Calculated properties

With LDA, we obtain for InAl3P2Sb2 (space group Amm2) (remark: doubtful: the gap is so narrow that the bands may be inverted) an electron effective mass of 0.14 m_e.

With r2SCAN with HSE06 band edges, we obtain for substitutional carbon on the oxygen site in beta-MgSO4 (site 8d at 0.12 0.07 0.34) a transition level above valence band (+2/+1) of 2.51 eV, a transition level below conduction band (+2/+1) of 5.33 eV, a transition level above valence band (+1/0) of 3.48 eV, a transition level below conduction band (+1/0) of 4.36 eV, a transition level above valence band (-1/-2) of 5.45 eV and a transition level below conduction band (-1/-2) of 2.39 eV.

Calculations on V2CSe2 (space group R-3m) with r2SCAN+rVV10 yield a reflectance (450 nm) of 47 %, a reflectance (550 nm) of 47 %, a reflectance (633 nm) of 45 % and a reflectance (650 nm) of 45 %.

Calculations on Ge3Si13 (space group P1) with r2SCAN with spin–orbit coupling (remark: The undoped crystal's own electrons and holes change the coefficient by 10 μV/K or more up to 10¹⁹ per cm³ at 900 K, and the second set's often at heavier doping and lower temperature too. Those values hang on the gap, and on giving electrons and holes the same relaxation time. r2SCAN usually makes a gap too narrow. HSE06 gives these bands a gap of 1.07 eV) yield a undoped conductivity over relaxation time (best conducting, 600 K) of 0.0099 ×10¹⁸ per Ω m s, a undoped conductivity over relaxation time (best conducting, 900 K) of 0.20 ×10¹⁸ per Ω m s, a undoped conductivity over relaxation time (second, 600 K) of 0.0097 ×10¹⁸ per Ω m s, a undoped conductivity over relaxation time (second, 900 K) of 0.19 ×10¹⁸ per Ω m s, a undoped conductivity over relaxation time (third, 600 K) of 0.0092 ×10¹⁸ per Ω m s and a undoped conductivity over relaxation time (third, 900 K) of 0.18 ×10¹⁸ per Ω m s.

Calculations on Hf2Nb2N3 (space group I4/mmm) with GGA-PBEsol yield an elastic constant C33 of 476.7 GPa, an elastic constant C44 of 115.3 GPa, a Poisson's ratio (Hill average) of 0.267, a longitudinal speed of sound in a polycrystal of 6.385 km/s, a transverse speed of sound in a polycrystal of 3.602 km/s and an elastic Debye temperature of 516.5 K.

With r²SCAN, we obtain for YPtGeSi (space group Cmcm) an interband ε2 (3 eV) of 13 and an interband ε2 (5 eV) of 8.2.

Calculations on substitutional fluorine on the selenium site in kesterite Ag2ZnGeSe4 with r2SCAN with HSE06 band edges yield an emission width at 300 K (hole capture at charge -1) of 0.25 eV.

With r2SCAN with spin–orbit coupling, we obtain for electrons in Sb2OSeS (space group C2/m) a Seebeck coefficient at 300 K (doping 1e+18 per cm³) of -465 μV/K, a Seebeck coefficient at 300 K (doping 1e+19 per cm³) of -275 μV/K, a Seebeck coefficient at 300 K (doping 1e+20 per cm³) of -122 μV/K and a Seebeck coefficient at 300 K (doping 1e+21 per cm³) of -18 μV/K.

Calculations on Co4ZnAl5 (space group P4/mmm) with r²SCAN yield a resistivity times mean free path along worst axis of 55.3 ×10⁻¹⁶ Ω m².

With r2SCAN+rVV10, we obtain for CoGa(110) [Pm-3m] deposited on CaCrO4(100) [I41/amd] a shortest distance across of 1.87 Å and an interface dipole of -0.31 eV.

Calculations on NiTiS2 (space group Pnma) with r²SCAN yield an interband ε2 (0.5 eV) of 26, an interband ε2 (0.75 eV) of 41, an interband ε2 (1 eV) of 32, an interband ε2 (1.25 eV) of 21, an interband ε2 (1.5 eV) of 18 and an interband ε2 (2 eV) of 15.

With r2SCAN+U, we obtain for HfMoO4 (space group I41/amd) a magnetic moment of 0.33 μB/atom.

Calculations on electrons in the conduction band of MgCdZn2Te4 (space group I-42m) with HSE06 with spin–orbit coupling yield a highest power factor over relaxation time (300 K) of 3.0 ×10¹⁰ W/(m K² s), a highest power factor over relaxation time (600 K) of 11 ×10¹⁰ W/(m K² s) and a highest power factor over relaxation time (900 K) of 24 ×10¹⁰ W/(m K² s).

With r2SCAN with spin–orbit coupling, we obtain for p-type carriers in GeSe (space group R-3m) (remark: The undoped crystal's own electrons and holes change the coefficient by 10 μV/K or more up to 10¹⁹ per cm³ at 300 K, up to 10²⁰ at 600 K and up to 10²⁰ at 900 K, and the second set's often at heavier doping and lower temperature too. Those values, of which some even have their sign reversed, hang on the gap, and on giving electrons and holes the same relaxation time. r2SCAN usually makes a gap too narrow. HSE06 gives these bands a gap of 0.19 eV) a Seebeck coefficient at 300 K (doping 1e+18 per cm³) of -93 μV/K, a Seebeck coefficient at 300 K (doping 1e+19 per cm³) of 16 μV/K and a Seebeck coefficient at 300 K (doping 1e+20 per cm³) of 81 μV/K.

With r²SCAN, we obtain for Ca8In2Sn (space group C2/m) a field gradient Vzz (In) of -7.30 ×10²¹ V/m², a quadrupole coupling size (In) of 136 MHz and a highest NQR line (In) of 22.4 MHz.

With r²SCAN, we obtain for Sc5FeCu4 (space group P4/mmm) a plasma frequency of 4.75 eV, a rms Fermi velocity of 4.25 ×10⁵ m/s, a resistivity times mean free path of 10.1 ×10⁻¹⁶ Ω m², a lowest plasma frequency of 3.96 eV, a highest plasma frequency of 5.10 eV and a resistivity times mean free path along best axis of 8.66 ×10⁻¹⁶ Ω m².